First-principles data

CaB2C2 [I4/mcm], C on B's site / DD-RSH-CAM / (1+/0) thermodynamic transition level above the valence band edge: 0.91 eV / donor ionization energy (1+/0): 0.03 eV
orthorhombic SnB4O7 [Pmn21, no. 31], vacancy on the tin sublattice / HSE06 (remark: further charges may be stable) / (1-/2-) thermodynamic transition level above the valence band edge: 0.66 eV / (1-/2-) thermodynamic transition level below the conduction band edge: 4.14 eV
hexagonal Ca2CuZn2P3 [P63/mmc, no. 194], chromium on the zinc site / r²SCAN with HSE06 band edges (remark: further charges may be stable) / acceptor ionization energy (0/1-): 0.13 eV / (0/1-) thermodynamic transition level below the conduction band edge: 0.75 eV
orthorhombic NaRhZrO4 [Imma, no. 74], magnesium on the sodium site / HSE06 / (1+/0) thermodynamic transition level above the valence band edge: 1.93 eV / donor ionization energy (1+/0): 1.15 eV
α-Al2O3, pair made of hafnium on the aluminum site and zinc on the aluminum site / r2SCAN / (2+/1+) thermodynamic transition level above the valence band edge: -0.24 eV / (1+/0) thermodynamic transition level above the valence band edge: 0.16 eV / acceptor ionization energy (0/1-): 6.50 eV
AlN, pair made of calcium on the aluminum site and gallium on the aluminum site / HSE06 / (1+/0) thermodynamic transition level above the valence band edge: 0.47 eV / donor ionization energy (1+/0): 5.13 eV / acceptor ionization energy (0/1-): 1.08 eV / (0/1-) thermodynamic transition level below the conduction band edge: 4.52 eV
1T-ZrS2, neodymium on the zirconium site / HSE06 (remark: 4f levels left out) / (3+/1-) thermodynamic transition level above the valence band edge: 0.34 eV / (3+/1-) thermodynamic transition level below the conduction band edge: 1.38 eV
rhombohedral ZnInGaO4 [R3m, no. 160], sodium on the zinc site / DD-RSH-CAM (remark: further charges may be stable) / acceptor ionization energy (0/1-): 1.95 eV / (0/1-) thermodynamic transition level below the conduction band edge: 2.52 eV
monoclinic HfO2, pair made of calcium on the hafnium site and titanium on the hafnium site / r2SCAN / (2-/3-) thermodynamic transition level above the valence band edge: 3.93 eV
rhombohedral KLaTe2 [R-3m, no. 166], vacancy on the potassium sublattice / r²SCAN+rVV10 with HSE06 band edges (remark: further charges may be stable) / acceptor ionization energy (0/1-): 0.15 eV / (0/1-) thermodynamic transition level below the conduction band edge: 2.06 eV
monoclinic ScVO2(SeO3)2 [P21/c, no. 14], native vanadium interstitial / HSE06 / (5+/4+) thermodynamic transition level above the valence band edge: 0.12 eV / (5+/4+) thermodynamic transition level below the conduction band edge: 3.84 eV / (4+/2+) thermodynamic transition level above the valence band edge: 0.91 eV / (4+/2+) thermodynamic transition level below the conduction band edge: 3.05 eV / (2+/1-) thermodynamic transition level above the valence band edge: 2.59 eV / (2+/1-) thermodynamic transition level below the conduction band edge: 1.37 eV
rhombohedral K3Au3Sb2 [R-3m, no. 166], strontium on the gold site / r²SCAN+rVV10 with HSE06 band edges (remark: further charges may be stable) / (1+/0) thermodynamic transition level above the valence band edge: 1.38 eV / donor ionization energy (1+/0): 0.01 eV
monoclinic BaPd(SO4)2 [C2/m, no. 12], yttrium on the barium site / r²SCAN with HSE06 band edges / (1+/0) thermodynamic transition level above the valence band edge: 1.65 eV / donor ionization energy (1+/0): 1.67 eV
tetragonal LiBO2, vacancy on the boron sublattice / r²SCAN with HSE06 band edges / (2-/3-) thermodynamic transition level above the valence band edge: 4.34 eV / (2-/3-) thermodynamic transition level below the conduction band edge: 4.88 eV
monoclinic Cu2ZnIn2S5 [Cm, no. 8], aluminum on the zinc site / r²SCAN with HSE06 band edges / (1+/0) thermodynamic transition level above the valence band edge: 1.14 eV / donor ionization energy (1+/0): 0.02 eV
monoclinic CsOH·3H2O [P21/c, no. 14], copper interstitial / r²SCAN+rVV10 with HSE06 band edges (remark: further charges may be stable) / (2+/1+) thermodynamic transition level above the valence band edge: 2.76 eV / (2+/1+) thermodynamic transition level below the conduction band edge: 3.75 eV / (1+/1-) thermodynamic transition level above the valence band edge: 5.19 eV / (1+/1-) thermodynamic transition level below the conduction band edge: 1.32 eV